Crystal, Space group, Theory, Energy above hull [meV/atom], Cohesive energy [eV/atom], States at Fermi level [per eV per atom], Unenhanced Sommerfeld coefficient [mJ/(mol K²)], Density [g/cm³]
La4MgAgZn2, R-3m, DFT (r2SCAN), 25, 3.15, 0.95, 17.84, 6.09